With PBE, we obtain for monoclinic PdNiSn2 in P21/m, #11 a unit cell volume of 149.4 Å³ and a number of atoms in the cell of 8.
With SevenNet-0 (machine-learned potential), we obtain for D019 MoIr3 a unit cell volume of 118.1 Å³ and a number of atoms in the cell of 8.
With r²SCAN, we obtain for monoclinic KMnCl2F2 in C2/m, #12 a unit cell volume of 247.7 Å³ and a number of atoms in the cell of 12.
Calculations on LiAlSiO4 in I-4 with HSE06 yield a unit cell volume of 162.3 Å³, a number of atoms in the cell of 14 and a volume per atom of 11.59 Å³.
With r²SCAN, we obtain for tetragonal SmNi4Sn2 in I4/mcm, #140 a unit cell volume (Z = 4) of 454.4 Å³.
With PBEsol, we obtain for cubic Co3PtN in Pm-3m, #221 a unit cell volume (5 atoms) of 52.68 Å³.
Calculations on Ta2Nb2CN in P3m1 with HSE12s+SOC yield a unit cell volume of 81.09 Å³, a number of formula units Z of 1 and a volume per atom of 13.51 Å³.
Calculations on La2Cu4AsP3 in Amm2 with r²SCAN yield a unit cell volume of 349.2 Å³ and a number of formula units Z of 2.
Calculations on cubic BAs in F-43m, #216 with PET-MAD-S 1.6 (machine-learned potential) yield a unit cell volume of 109.6 Å³ and a number of formula units Z of 4.
With r2SCAN+D3(BJ)-ATM, we obtain for monoclinic Bi4PdRh in P2/m, #10 a unit cell volume (Z = 1) of 145.9 Å³.
Calculations on triclinic ordered Sn0.25Ge0.5Si0.25O2 in P-1, #2 with rigid-ion Morse (force field) yield a unit cell volume of 116.7 Å³ and a number of atoms in the cell of 12.
With PBEsol, we obtain for Ca2Zn2CuAl in Cmcm a unit cell volume of 450.6 Å³ and a number of atoms in the cell of 24.
Calculations on rhombohedral Na4TmSc3Se8 in R-3m, #166 with r²SCAN yield a unit cell volume (hexagonal axes) of 1125 Å³ and a number of formula units Z of 3.
Calculations on tetragonal Au5Zn3 in P4/mmm, #123 with MACE-MPA-0 (machine-learned potential) yield a unit cell volume of 133.6 Å³ and a number of atoms in the cell of 8.
Calculations on orthorhombic BaTiSb2 in Cmcm, #63 with r²SCAN yield a unit cell volume (16 atoms) of 510.8 Å³ and a volume per atom of 31.93 Å³.
With r²SCAN, we obtain for orthorhombic AlB3AsSb3 in Pmm2, #25 a unit cell volume of 155.5 Å³, a number of formula units Z of 1 and a volume per atom of 19.44 Å³.
Calculations on Ti2GaN in R-3m with r2SCAN+D3(BJ)-ATM yield a unit cell volume (hexagonal axes, Z = 3) of 153.6 Å³.
With WC, we obtain for rhombohedral Mg2SeTe in R3m, #160 a unit cell volume (hexagonal axes) of 363.0 Å³, a number of formula units Z of 3 and a volume per atom of 30.25 Å³.
With MACE-MPA-0 (machine-learned potential), we obtain for tetragonal Ga3AsSb2 in I-4m2, #119 a unit cell volume of 333.0 Å³ and a number of atoms in the cell of 12.
With PBEsol, we obtain for monoclinic MoAuSe4 in P2/m, #10 a unit cell volume of 132.7 Å³ and a number of formula units Z of 1.
With PET-MAD-S 1.6 (machine-learned potential), we obtain for rhombohedral Ga2PSb in R3m, #160 a unit cell volume (hexagonal axes) of 585.5 Å³ and a number of formula units Z of 6.
Calculations on Al8Sb7As in Fmm2 with MS0 yield a unit cell volume of 1846 Å³ and a number of formula units Z of 4.
Calculations on CClF3 in Cmc21 with r2SCAN+D4 yield a unit cell volume (20 atoms) of 318.0 Å³.
With r²SCAN, we obtain for rhombohedral KNaLiAg3P2 in R3m, #160 a unit cell volume (hexagonal axes, 24 atoms) of 533.1 Å³ and a volume per atom of 22.21 Å³.
Calculations on rhombohedral perovskite KNbO3 with r2SCANh yield a unit cell volume (hexagonal axes) of 193.5 Å³ and a number of atoms in the cell of 15.
With SevenNet-l3i5 (machine-learned potential), we obtain for Fe in P6/mmm a unit cell volume (3 atoms) of 34.93 Å³.
With SevenNet-l3i5 (machine-learned potential), we obtain for orthorhombic RuNbO4 in Cmmm, #65 a unit cell volume of 138.0 Å³ and a number of atoms in the cell of 12.
With PBEsol, we obtain for cubic CrGa4 in Im-3m, #229 a unit cell volume (Z = 2) of 174.8 Å³.
Calculations on tetragonal Ba2ZrSnO6 in P4/mmm, #123 with WC yield a unit cell volume (Z = 1) of 144.9 Å³.
Calculations on MgSnO3 in Cmcm with LDA yield a unit cell volume of 211.7 Å³ and a number of atoms in the cell of 20.
Calculations on CsK2OCl in P4/mbm with SevenNet-l3i5 (machine-learned potential) yield a unit cell volume (10 atoms) of 316.7 Å³ and a volume per atom of 31.67 Å³.
With HSE06, we obtain for hexagonal TlAg5S3 in P63/mcm, #193 a unit cell volume (Z = 2) of 427.3 Å³.